orthorhombic Ba1 Bi2 O6 in Fddd by r2SCAN meta-GGA => hole effective mass along the b axis 2.2 m_0, c-axis hole effective mass 2.2 m_0, hole effective mass along [100] 8.0 m_0
tetragonal Ce1 Co1 Ge1 in P4/nmm by r2SCAN meta-GGA (remark: metallic, and in good metals electrons carry most of the heat) => B/G 2.31, P-wave velocity VP 3.80 km/s, sound velocity vT (shear mode) 1.99 km/s, mean sound velocity vm 2.23 km/s, Debye temperature 246 K, minimum lattice contribution to the thermal conductivity 0.60 W/mK